Computed values

r²SCAN predicts that Rb2NaScAs2O6 (space group P-3m1) has a cell volume of 190.6 Å³, a number of atoms in the cell of 12 and a volume per atom of 15.88 Å³.
r²SCAN gives AlBiO3 (space group C2/m) a volume of the conventional unit cell (20 atoms) of 242.9 Å³.
BLYP predicts that ordered W0.5Mo0.5P1.5As0.5 (space group Cm) has a unit cell volume (12 atoms) of 198.4 Å³.
BLYP gives cesium tin(IV) iodide (space group Fm-3m) a cell volume (Z = 4) of 1985 Å³ and a volume per atom of 55.13 Å³.
PET-OMat-S (machine-learned potential) gives LuAP (space group P63/mmc) a volume of the unit cell (10 atoms) of 114.0 Å³.
PET-MAD-S 1.6+D3(BJ) (machine-learned potential) predicts that ordered Hf0.5Ti0.5O2 (space group Pmn21) has a unit cell volume of 136.5 Å³, a number of atoms in the cell of 12 and a volume per atom of 11.38 Å³.
MACE-MPA-0+D3(BJ) (machine-learned potential) gives Mg4HfSiO8 (space group F-43m) a cell volume (Z = 4) of 591.7 Å³ and a volume per atom of 10.57 Å³.
EAM (force field) predicts that Ta8W (space group I4/mmm) has a volume of the unit cell of 318.9 Å³ and a number of formula units Z of 2.
LAK gives Ta (space group Im-3m) a volume of the conventional unit cell of 37.99 Å³ and a number of atoms in the cell of 2.
r²SCAN gives CrPt6Pb (space group P4/mmm) a volume of the unit cell (8 atoms) of 128.5 Å³.
r²SCAN gives NbNiP (space group Pnma) a conventional cell volume of 154.3 Å³ and a number of atoms in the cell of 12.
PBEsol gives Mg2CdZnTe4 (space group Cm) a unit cell volume of 512.2 Å³, a number of formula units Z of 2 and a volume per atom of 32.02 Å³.
r²SCAN predicts that CaSi7As2 (space group P-4m2) has a volume of the unit cell (Z = 1) of 210.7 Å³ and a volume per atom of 21.07 Å³.
HISS predicts that Ga4NAs3 (space group Cm) has a volume of the unit cell (16 atoms) of 305.8 Å³.
PBEsol gives ordered Mg0.5Hg0.5SnAs1.5P0.5 (space group P1) a volume of the conventional unit cell of 216.2 Å³ and a number of atoms in the cell of 8.
r²SCAN gives Mg2Co3Si (space group R-3m) a cell volume (hexagonal axes) of 238.3 Å³ and a number of formula units Z of 3.